Simulation summary

## Ni13Ir3 in Amm2, #38
r²SCAN + SOC results
total spin magnetisation (μ₀M_spin): 0.77 T

## RbCrV2O7 in P2/c, #13
r²SCAN + SOC results
total spin magnetisation (μ₀M_spin): 0.25 T

## NbNi4Pt in F-43m
r²SCAN + SOC results
total spin magnetisation (μ₀M_spin): 0.17 T

## NbW3Fe8 in P3m1
r²SCAN + SOC results
total spin magnetisation (μ₀M_spin): 1.52 T

## VMn3Ir12 in P4/mmm, #123
r²SCAN + SOC results
total spin magnetisation (μ₀M_spin): 0.15 T

## HgCr4Se8 in F-43m, #216
r²SCAN + SOC results
total spin magnetisation (μ₀M_spin): 0.41 T